- GeIrTe4 [C2/m]: r2SCAN+rVV10 work function of the layer 5.22 eV, layer thickness between outermost atomic planes 3.24 Å, d_interlayer (bulk) 5.55 Å, minimum interatomic separation between neighbouring layers 3.37 Å